DFT results

barite-type cesium perchlorate was studied in HSE06, where its calculated energy gap equals 7.74 eV.
When Ba4Ge3S9Cl2 (P63) is measured, the band gap is 2.91 eV (hexagonal). Within G0W0 from PBE, Ba<sub>4</sub>Ge<sub>3</sub>S<sub>9</sub>Cl<sub>2</sub> (P6<sub>3</sub>) (using the r2SCAN-rVV10 relaxed structure) is found to have a calculated energy gap of 4.20 eV.